Calculated properties

Within PBE+D3(BJ), monoclinic vanadium tin selenide VSnSe₄ in #10 is found to have a unit-cell volume (Z = 1) of 134.1 Å³ and a volume per atom of 22.34 Å³. tetragonal magnesium hafnium selenide Mg₂HfSe₄ in #91 was studied in r2SCAN+rVV10, where its volume of the conventional unit cell equals 686.0 Å³ and its number of formula units Z equals 4. Within r2SCAN+rVV10, PbSnS2 in P3m1 is found to have a volume of the unit cell (4 atoms) of 125.3 Å³. monoclinic Mg₃SbAs in #11 was studied in r2SCAN+rVV10, where its unit cell volume (10 atoms) equals 234.3 Å³ and its volume per atom equals 23.43 Å³. ZnRhSi2 in Pmmn was studied in HSEsol, where its unit cell volume (Z = 2) equals 113.4 Å³. Within r2SCAN, orthorhombic cesium potassium zirconium selenide Cs₂K₂ZrSe₄ in #21 is found to have a cell volume of 892.9 Å³ and a number of atoms in the cell of 18. cubic intermetallic PuAl₃ in #221 was studied in r2SCAN (remark: not the ground state), where its volume of the unit cell (4 atoms) equals 77.77 Å³. monoclinic sodium bismuth indium selenide Na₂BiInSe₄ in #10 was studied in SevenNet-0 (machine-learned potential), where its unit cell volume (8 atoms) equals 211.2 Å³ and its volume per atom equals 26.40 Å³. Within PBEsol, orthorhombic Al₂In₂NPAs₂ in #25 is found to have a cell volume V of 167.0 Å³ and a number of formula units Z of 1. rhombohedral Mg₂Hg₅Se₂Te₅ in #160 was studied in r2SCAN, where its conventional cell volume (hexagonal axes, Z = 3) equals 1386 Å³. YInCl6 in C2/c was studied in vdW-DF-cx, where its volume of the conventional unit cell equals 903.3 Å³ and its number of atoms in the cell equals 32. CsVCl6 in F-43m was studied in AM05, where its unit cell volume equals 1159 Å³ and its number of atoms in the cell equals 32. Within PBEsol, NbPt3 in Pm-3m is found to have a cell volume of 61.60 Å³ and a number of atoms in the cell of 4. Within r2SCAN, Pd2MnGa in Fm-3m is found to have a cell volume (Z = 4) of 234.4 Å³. cubic intermetallic Ti₃VRu₄ in #229 was studied in PBEsol, where its volume of the unit cell (16 atoms) equals 221.6 Å³. Within vdW-DF-C09, monoclinic ZrS₂Br₂ in #12 is found to have a unit-cell volume of 502.0 Å³ and a number of formula units Z of 4. Within MACE-MPA-0 (machine-learned potential), trigonal intermetallic La₂Pd₂ZnCd in #164 is found to have a conventional cell volume of 286.2 Å³ and a number of atoms in the cell of 12. monoclinic BaCF in #12 was studied in PBEsol, where its conventional cell volume (12 atoms) equals 252.4 Å³. tetragonal magnesium lithium phosphide MgLi₄P₂ in #136 was studied in r2SCAN+D3(BJ), where its unit cell volume equals 201.1 Å³ and its number of atoms in the cell equals 14. trigonal ZrSi₄C₅ in #156 was studied in PET-OMAD-S (machine-learned potential), where its unit cell volume equals 114.5 Å³ and its number of formula units Z equals 1. TiNbPt6 in P4/mmm was studied in vdW-DF-C09, where its unit cell volume (Z = 1) equals 121.5 Å³ and its volume per atom equals 15.19 Å³. trigonal BiAlSbO₆ in #163 was studied in r2SCAN, where its volume of the conventional unit cell (Z = 2) equals 214.0 Å³. Within PBE, tetragonal LaNiBN in #129 is found to have a unit cell volume (8 atoms) of 104.9 Å³. KNaMn4As2Te2 in Amm2 was studied in r2SCAN+rVV10, where its unit-cell volume equals 503.8 Å³ and its number of formula units Z equals 2. Ti3Pd3SiGe2 in P-62m was studied in PBEsol, where its unit cell volume equals 134.5 Å³ and its number of atoms in the cell equals 9. Within r2SCAN, tetragonal neodymium telluride NdTe₂ in #129 is found to have a unit cell volume of 187.5 Å³ and a number of atoms in the cell of 6. cubic V₁₂As₃P in #202 was studied in PBEsol, where its unit cell volume (64 atoms) equals 803.8 Å³. Within SevenNet-0 (machine-learned potential), orthorhombic ZrGe₃O₈ in #47 is found to have a cell volume (Z = 1) of 128.4 Å³. Within r2SCAN, TbZr2Ru3 in P4/mmm is found to have a unit-cell volume (6 atoms) of 108.4 Å³ and a volume per atom of 18.07 Å³. Within r2SCAN+rVV10, tetragonal rubidium barium tin telluride Rb₂BaSnTe₄ in #121 is found to have a unit cell volume (16 atoms) of 625.8 Å³. Within GAM, tetragonal intermetallic Sc₂Ag₃ in #139 is found to have a unit cell volume of 207.2 Å³ and a number of formula units Z of 2. rhombohedral Y₂BiSbO₆ in #146 was studied in HSE06 (remark: doubtful), where its unit-cell volume (hexagonal axes) equals 534.5 Å³ and its number of atoms in the cell equals 30.